First-principles data

| Crystal | Space group | Functional | Remark | Result |
|---|---|---|---|---|
| LiPt | Pm-3m | AM05 | - | cell volume V (Z = 1) 24.50 Å³ |
| RuRh2CoAl4 | R-3m | r2SCAN | - | volume of the conventional unit cell (hexagonal axes, Z = 3) 305.9 Å³ |
| epsilon-Bi2O3 | Pccn | PBEsol | - | unit cell volume 352.1 Å³; number of formula units Z 4 |
| SSc₂Se₂ | R3m | vdW-DF2 | - | unit cell volume (hexagonal axes, Z = 3) 380.7 Å³ |
| AuHfPd₄ | F-43m | OFR2 | - | unit cell volume (24 atoms) 385.6 Å³ |
| Nb₂TaTe₈V | C2/m | r²SCAN+rVV10 | - | volume of the conventional unit cell 655.2 Å³; number of formula units Z 2; volume per atom 27.30 Å³ |
| AgC₂ZnZr | I-4m2 | PBEsol | - | volume of the unit cell 184.0 Å³; number of formula units Z 2; volume per atom 18.40 Å³ |
| layered lithium cobaltate | R-3m | PBE | - | cell volume V (hexagonal axes) 98.64 Å³; number of atoms in the cell 12; volume per atom 8.220 Å³ |
| Ca4MgTeS4 | Immm | PBEsol | - | unit-cell volume (20 atoms) 461.6 Å³ |
| CdO₃Sr₂ | I4/mmm | PBEsol | - | cell volume V 187.7 Å³; number of formula units Z 2 |
| Ca₃NbO₅ | P2₁/c | r2SCAN | - | unit-cell volume 946.1 Å³; number of formula units Z 8 |
| SSb₄Sc₄Se₃ | I4mm | PBEsol | - | unit-cell volume 529.3 Å³; number of atoms in the cell 24 |
| At₂Hg | P4₂/nmc | optB86b-vdW | - | volume of the conventional unit cell 259.8 Å³; number of formula units Z 2 |
| In3AlP2Sb2 | C2 | r2SCAN | - | unit cell volume (32 atoms) 919.3 Å³ |
| AuBaMg | P4/nmm | r²SCAN+rVV10+SOC | doubtful: it relaxed to a cell whose proportions differ from the given one's by over 8% | cell volume 172.8 Å³; number of formula units Z 2; volume per atom 28.81 Å³ |
| NiPtSi₄ | R-3m | PET-OMat-S (machine-learned potential) | - | unit cell volume (hexagonal axes, 18 atoms) 269.0 Å³ |
| PbTi₃ | Pm-3m | r2SCAN | - | unit cell volume 74.07 Å³; number of atoms in the cell 4; volume per atom 18.52 Å³ |
| SrLaCdNbO6 | P21 | HSE06 | - | unit-cell volume 277.2 Å³; number of atoms in the cell 20 |
| Co₂Ni₂RuSi₁₀ | R3m | PBEsol | - | cell volume (hexagonal axes) 588.8 Å³; number of atoms in the cell 45 |
| Au₂Ho₂Sn | P4₂/mnm | r2SCAN | - | cell volume 456.2 Å³; number of formula units Z 4 |
| Ge₁₂Ni₄Th | Im-3 | r2SCAN | - | unit cell volume 578.7 Å³; number of formula units Z 2; volume per atom 17.02 Å³ |
| AuLaZn | P-6m2 | PET-OMat-S (machine-learned potential) | - | unit-cell volume (3 atoms) 70.92 Å³; volume per atom 23.64 Å³ |
| C₃U₂Y | I4/mmm | r2SCAN | - | unit-cell volume 191.2 Å³; number of atoms in the cell 12 |
| tsumoite (bismuth monotelluride) | - | rev-vdW-DF2 | - | cell volume 418.9 Å³; number of atoms in the cell 12 |